Within mBJ, ilmenite zinc tin trioxide (under uniaxial strain of -1% in the [0001] direction) is found to have a mean electron effective mass of 0.31 m_e. NaCo5S8 (sodium cobalt sulfide) in C2/m, monoclinic was studied in DFT-HSE06, where its calculated least direct gap equals 1.52 eV and its calculated band gap with spin-orbit coupling equals 1.13 eV. Within DFT-r2SCAN, a neutral C vacancy in V8C7 in P4332 (site 12d at 0.12 0.37 0.88, C-rich) is found to have a unrelaxed formation energy of 1.33 eV and a change of net moment of 0.0 μB. Within r²SCAN+U, spinel manganese(IV) oxide is found to have a field gradient Vzz (Mn) of -2.70 ×10²¹ V/m², a field gradient's asymmetry (Mn) of 0.00, a quadrupole coupling size (Mn) of 21.5 MHz, a highest NQR line (Mn) of 6.46 MHz, a field gradient Vzz (O) of -3.82 ×10²¹ V/m² and a field gradient's asymmetry (O) of 0.00. LaLu3Se4F4 in Imm2, orthorhombic (same cell size and shape as LaLu3S4F4) was studied in DFT-HSE06, where its calculated smallest direct gap equals 2.549 eV. Within r²SCAN+U, NaU(SO4)2·H2O in P3_221, trigonal is found to have a magnetisation of 0.19 T. Within DFT-PBEsol, LiI2 (lithium iodide) in P-1, triclinic is found to have a calculated smallest direct gap of 1.551 eV. C20H10Cl2N2 in C2/c was studied in r²SCAN+rVV10, where its nearest neighbours (C–H) equals 1.08 Å, its nearest neighbours (C–N) equals 1.32 Å, its nearest neighbours (C–C) equals 1.37 Å and its nearest neighbours (C–Cl) equals 1.72 Å. the Pd-Ag compound PdAg in R-3m, rhombohedral was studied in DFT-r2SCAN, where its volume equals 16.0 Å³/atom. Sr2GeSe4(100)/HoNiSb(110) was studied in r²SCAN+rVV10, where its work of separation equals 1.40 J/m², its shortest distance across equals 2.42 Å and its interface dipole equals -0.48 eV. Within DFT-PBEsol, AlBN2 in P3m1, trigonal (remark: without LO-TO splitting) is found to have a highest zone-center phonon frequency of 1019 cm-1. calcium scandium silicate (Ca3Sc2Si3O12) in Ia-3d, cubic was studied in DFT-r2SCAN, where its shear modulus equals 81 GPa and its Young's modulus equals 205 GPa. The (110) face of ZrTi3As2 (zirconium titanium arsenide) in I4mm, tetragonal was studied in DFT-r2SCAN, where its surface energy equals 1.76 J/m2. Within DFT-r2SCAN, La3Mg2Sb3O14 in R-3m, rhombohedral is found to have a volume of 13.1 Å³/atom. Within r²SCAN+rVV10, CaLaNiSi in R3m is found to have a field gradient Vzz (Ca) of -0.63 ×10²¹ V/m², a field gradient's asymmetry (Ca) of 0.00, a quadrupole coupling size (Ca) of 0.620 MHz, a highest NQR line (Ca) of 0.133 MHz, a field gradient Vzz (La) of -6.41 ×10²¹ V/m² and a field gradient's asymmetry (La) of 0.00. the V-Mn-Ru compound VMnRu in P3m1, trigonal was studied in DFT-r2SCAN, where its net magnetic moment equals 0.52 μB/atom.